r2SCAN predicts that TaNb2Ru (P4/mmm, #123) has a permittivity at 633 nm (ε1) of -10 and a permittivity at 633 nm (ε2) of 50.
r2SCAN gives HgCdOSe (Pca21, #29) a states at the Fermi level per eV per atom of its element (Hg 5d) of 0.003, a states at the Fermi level per eV per atom of its element (Cd 4d) of 0.00, a states at the Fermi level per eV per atom of its element (O 2p) of 0.004 and a states at the Fermi level per eV per atom of its element (Se 4p) of 0.026.
r2SCAN+rVV10 predicts that CaZrCl6 (P-31c, #163) has a volume of 26.4 Å³ per atom.
r2SCAN+U and HSE06 predicts that Sr2FeSbO6 (I4/m, #87) (remark: has imaginary modes) has a highest polar longitudinal frequency of 751 cm-1.
r2SCAN predicts that BaZnO2 (Pnma, #62) has a mean Bader basin volume (Ba) of 23.6 Å³, a mean Bader basin volume (Zn) of 11.9 Å³ and a mean Bader basin volume (O) of 14.9 Å³.
HSE06 gives Sr2AlO2N (Pnma, #62) a formation energy of -2.22 eV per atom.
PBEsol predicts that neutral V_{Ga} (site 1 of 2) in ordered In0.25Ga0.75N (Pmm2, #25) (simulation box of 32 atoms) has a net spin moment of the cell of 3 μB and a largest spin moment on one atom of 0.479 μB.
r2SCAN+U and HSE06 gives SrMn(CO3)2 (R-3, #148) a highest polar longitudinal frequency of 1561 cm-1.